Calculated properties

CoMn5 (space group C2/m) was studied in r2SCAN meta-GGA (remark: metallic, and in good metals electrons carry most of the heat), where its bulk over shear modulus equals 1.35, its longitudinal sound speed equals 5.31 km/s, its transverse sound speed equals 3.24 km/s, its mean sound speed equals 3.58 km/s, its Debye temperature equals 446 K and its minimum lattice thermal conductivity equals 1.1 W/(m K).
Na2VOF4 (space group C2/c) was studied in r2SCAN+U, where its elastic constant (C46) equals 1.8 GPa.
Zn2InSn2 (space group I4/mmm) was studied in PET-OMAD-S (machine-learned potential), where its formation energy equals 0.1 eV per atom.
CoMgSc (space group I4mm) was studied in r2SCAN meta-GGA, where its permittivity at 633 nm (ε1) equals 1.8 and its permittivity at 633 nm (ε2) equals 19.
Al2Ag4Ba3 (space group C2/m) was studied in r2SCAN meta-GGA, where its interband ε2 (0.5 eV) equals 75, its interband ε2 (0.75 eV) equals 47, its interband ε2 (1 eV) equals 32, its interband ε2 (1.25 eV) equals 25, its interband ε2 (1.5 eV) equals 17 and its interband ε2 (2 eV) equals 11.
Within r2SCAN meta-GGA, the (10-1) surface of LaNb3O9 (space group P21/m) (ending in 2 O over La and O) is found to have a filled surface states above valence top of 0.27 eV and a tensile surface stress averaged over directions of -0.1 N/m.
filled skutterudite CeFe4P12 (space group Im-3) was studied in r2SCAN meta-GGA, where its hole Frohlich coupling equals 0.324, its hole polaron binding equals 12 meV, its hole polaron mass equals 0.87 m_e and its mean longitudinal polar phonon equals 37 meV.
Within r2SCAN meta-GGA, MoV4Zr (space group F-43m) is found to have a magnetisation of 0.035 T and a spin polarisation at Fermi level of -7 %.